First-principles data

| crystal | space group | system | theory | remark | result |
|---|---|---|---|---|---|
| Yb2O2Te | P-3m1 | - | r2SCAN | - | calculated band-gap energy (incl. SOC) 0.00 eV |
| Ca₆RhCu₂ | P2₁/c, #14 | - | r2SCAN | - | V/N 29.6 Å³/atom |
| Ca₂Au₄ZnSi₃ | P4̄m2, #115 | - | r2SCAN | metallic, and in good metals electrons carry most of the heat | ratio of bulk to shear moduli (K/G) 3.23; longitudinal sound velocity 4.00 km s⁻¹; sound velocity v_T (shear mode) 1.87 km s⁻¹; average speed of sound 2.11 km s⁻¹; Θ_D 235 K; minimal lattice thermal conductivity (k_min) 0.60 W m-1 K-1 |
| WCrP | Pnma, #62 | - | r2SCAN | - | V/N 12.8 Å³/atom |
| ordered Ba₃In₀.₅Ga₀.₅O₅ | I4̄2m, #121 | - | LAK | - | calculated E_g 0.00 eV |
| a-Si₀.₈Mg₀.₂O₁.₈ on 4H-SiC | - | - | r2SCAN | a learned potential made the glass | insulator density 2.245 g cm⁻³; optical dielectric constant of the insulator 2.160 |
| cotunnite (PbCl₂) | - | - | r²SCAN+rVV10 | - | m_h* along a 0.66 mₑ; effective hole mass parallel to b 0.96 mₑ; hole effective mass along c 1.2 mₑ |
| Mo2CoRh | Pmmm | - | r2SCAN | - | nearest-neighbour Mo–Mo distance 2.58 Å; shortest Mo–Co bond length 2.66 Å; shortest Co–Rh bond length 2.69 Å |
| B2 TiCo | Pm-3m | - | r2SCAN | - | volumetric mass density 6.65 g cm⁻³; decomposition energy ΔE_d (compound minus competing phases) -78 meV/atom; atomization energy per atom 5.11 eV/atom; density of states at the Fermi level 0.58 per eV per atom |
| Ag₅PSe₄Cl₂ | Amm2, #38 | - | r2SCAN | - | splitting of the top two valence bands 0.09 eV |
| La₈P₄Se₃ | C2/m, #12 | - | r²SCAN+rVV10 | - | electron population outside the atomic regions per formula unit 0.26 |
| Ga4SnS7 | Pc | holes | HSE06+SOC | - | 300 K Seebeck coefficient when doped to 1e+18 carriers per cubic centimeter 564 μV/K; 300 K Seebeck coefficient when doped to 1e+19 carriers per cubic centimeter 367 μV/K; 300 K Seebeck coefficient when doped to 1e+20 carriers per cubic centimeter 182 μV/K; 300 K Seebeck coefficient when doped to 1e+21 carriers per cubic centimeter 64 μV/K |
| Cd₂C₃ | C2/m, #12 | - | PET-OMat-S (machine-learned potential) | doubtful | θ_D^el 280.9 K |
| AlB₃P₂As₂ | P3m1, #156 | - | PBEsol | - | lowest Γ-point phonon frequency excluding acoustic modes (imaginary reported as negative) 63.51 cm^-1 |
| Ba₆Os₂ON₆ | R3̄, #148 | - | r2SCAN | - | volumetric mass density 6.62 g cm⁻³ |
| RuAl₂ | I4/mmm, #139 | +1% uniaxial strain along [001], other dimensions held | r2SCAN | - | mean nearest-neighbour (NN) spacing 2.588 Å; min. Al–1NN distance 2.588 Å; distance from Al to its farthest first-shell neighbor 3.121 Å |
| Ba₂CaSnTe₄ | P2/m, #10 | conduction electrons | r²SCAN+SOC | - | 300 K Seebeck coefficient when doped to 1e+18 carriers per cubic centimeter -494 μV/K; 300 K Seebeck coefficient when doped to 1e+19 carriers per cubic centimeter -300 μV/K; 300 K Seebeck coefficient when doped to 1e+20 carriers per cubic centimeter -128 μV/K; 300 K Seebeck coefficient when doped to 1e+21 carriers per cubic centimeter -37 μV/K |
| CsSnTe₂S | P1̄, #2 | potassium at the cesium position, 12.5% K | r2SCAN | - | a 7.376 Å; unit-cell parameter b 8.112 Å; cell parameter along the c axis 8.200 Å; average distance from the impurity site to the 2 nearest atoms 3.288 Å; ΔV/V (per-atom volumes) -0.754 % |
| wurtzite AlN | - | defect pair of the aluminum vacancy and carbon at the nitrogen position | HSE06 | C_N–v_Al(+3) can rearrange into a lower defect; C_N–v_Al(+3) may not be converged; C_N–v_Al can rearrange into a lower defect; v_Al can rearrange into a lower defect | binding energy E_b (C_N• + V_Al• + h⁺ ⇌ (C_N–V_Al)•••, positive means attraction) 6.66 eV |
| Nb₃B₂(100) deposited on BaNiF₆(112̄0) | - | - | r²SCAN+rVV10 with HSE06 band edges | this method failed a lab check: a barrier's change between two metals on one substrate | Schottky barrier height for electrons 0.48 eV; Schottky barrier height for holes 3.50 eV |
| stannite Ag₂CdSnS₄ | - | aluminum at the tin position, in the growth that favours it most | r²SCAN+rVV10 with HSE06 band edges | - | ΔH_f (E_F = E_VBM + E_g/2) 0.43 eV |
| LaCuSb | P6₃/mmc, #194 | - | PBEsol | - | elastic stiffness c33 103.2 GPa; elastic stiffness c44 54.54 GPa; orientationally averaged unscreened plasma frequency 3.214 eV; Drude ħω_p (ab-plane component) 3.474 eV; ħω_p,c 2.617 eV; ρ × λ (directional average) 15.48 10⁻¹⁶ Ω m² |
| MgAl₂Si₆O₁₆ | P1, #1 | conduction electrons | r²SCAN+SOC | - | 600 K Seebeck coefficient when doped to 1e+18 carriers per cubic centimeter -502 μV/K; 600 K Seebeck coefficient when doped to 1e+19 carriers per cubic centimeter -306 μV/K; 600 K Seebeck coefficient when doped to 1e+20 carriers per cubic centimeter -130 μV/K |
| KLa4Te5 | Immm | - | r²SCAN+rVV10 | - | total DOS at the Fermi energy calculated with SOC 0.45 per eV per atom |
| TaV₂N | C2/m, #12 | - | r2SCAN | - | imaginary dielectric function ε_2 (interband only) at 3 eV 19; imaginary dielectric function ε_2 (interband only) at 5 eV 13 |
| FeTiF6 | Immm | - | r²SCAN+U | - | average Bader charge of Fe 1.69 e; average Bader charge of Ti 2.60 e; average Bader charge of F -0.72 e |
| Mo2Rh5Pt5 | C2/m | - | r2SCAN | - | optical dielectric constant (real part, 633 nm) -22; ε_2 at 633 nm 51 |
| Li3Au3Zn2 | Immm | - | r2SCAN | - | V_zz at the Zn nucleus -1.51 ×10²¹ V/m²; EFG asymmetry (Zn) 0.82; magnitude of e²qQ/h at the Zn site 4.45 MHz; highest-frequency Zn NQR line 1.21 MHz |
| GeCu | P63/mmc | - | M06-SX | - | mean density of states in a window of roughly ±0.2 eV centred on E_F 0.256 states/eV per atom |
| NiPt | P1, #1 | - | r2SCAN | - | B_0 220 GPa |
| AuAsO₄ | C2/c, #15 | - | r2SCAN | - | rms atomic displacement of gold per Cartesian direction at 298 K 0.095 Å; rms atomic displacement of arsenic per Cartesian direction at 298 K 0.093 Å; rms atomic displacement of oxygen per Cartesian direction at 298 K 0.121 Å |
| K₂PdBr₄ | P4/mmm, #123 | - | HSE06 | - | electronic part of the relative permittivity (ε_el) 2.98; optical index n 1.73; linear birefringence 0.216; sub-bandgap reflectance 0.071; clamped-ion polarisability 21.6 Å³ per formula unit |